At the r²SCAN level, Ca2ZnNi2 in Immm shows a unit-cell volume of 189.2 Å³ and a number of formula units Z of 2.

At the r2SCAN+rVV10 level, monoclinic Cd2RuCl6 in C2/m, No. 12 shows a unit-cell volume (Z = 2) of 413.8 Å³ and a volume per atom of 22.99 Å³.

According to r²SCAN, trigonal Ti2SnO6 in P-31m, No. 162 has a unit-cell volume of 96.79 Å³, a number of formula units Z of 1 and a volume per atom of 10.75 Å³.

At the r²SCAN level, rhombohedral InSnSb2 in R-3m, No. 166 shows a unit-cell volume (hexagonal axes, 12 atoms) of 342.6 Å³.

According to PBE, β-Sn3N4 has a unit-cell volume (14 atoms) of 243.7 Å³ and a volume per atom of 17.41 Å³.

At the rev-vdW-DF2 level, CdZn3Se2STe in Cm shows a unit-cell volume of 407.1 Å³ and a number of formula units Z of 2.

At the r²SCAN level, monoclinic Ca3Zn3Ga in C2/m, No. 12 shows a unit-cell volume (Z = 4) of 668.6 Å³ and a volume per atom of 23.88 Å³.

At the LDA level, Al3As2Sb in I-4m2 shows a unit-cell volume (Z = 2) of 290.9 Å³ and a volume per atom of 24.24 Å³.